First-principles data

Formula & Space group & Method & Result \\
\hline
rhombohedral SbGaS$_3$ & R3m, rhombohedral & PET-OMAD-S+D3(BJ) (machine-learned potential) & Voigt–Reuss–Hill shear modulus 15.56 GPa; VRH-averaged elastic modulus E 42.80 GPa; elastic modulus C$_{11}$ 95.40 GPa; elastic modulus C$_{12}$ 59.04 GPa; elastic modulus C$_{13}$ 32.62 GPa; elastic modulus C$_{33}$ 84.02 GPa \\
rhombohedral BaCaSbBr & R$\bar{3}$m, rhombohedral & PET-OMat-S (machine-learned potential) & Voigt–Reuss–Hill shear modulus 12.43 GPa; VRH-averaged elastic modulus E 32.25 GPa; elastic modulus C$_{11}$ 44.62 GPa; elastic modulus C$_{12}$ 23.88 GPa; elastic modulus C$_{13}$ 18.69 GPa; elastic modulus C$_{33}$ 31.98 GPa \\
tetragonal Ir$_4$Ni$_2$AlIn$_5$ & I4/mmm, tetragonal & MACE-MPA-0 (machine-learned potential) & Voigt–Reuss–Hill shear modulus 47.71 GPa; VRH-averaged elastic modulus E 130.6 GPa; elastic modulus C$_{11}$ 246.0 GPa; elastic modulus C$_{12}$ 107.0 GPa; elastic modulus C$_{13}$ 153.7 GPa; elastic modulus C$_{33}$ 177.4 GPa \\
Co4P4TeSe3 & Pc & DFT-HSE06 & Voigt–Reuss–Hill shear modulus 111.3 GPa; VRH-averaged elastic modulus E 260.2 GPa; ΔE$_{mix}$ vs. Pbca CoPSe and Pbca CoPTe 21.00 meV per atom; Hill-averaged Poisson ratio 0.169; longitudinal sound velocity v$_l$ (polycrystalline) 6.493 km s⁻¹; speed of sound (shear waves, polycrystal) 4.100 km s⁻¹ \\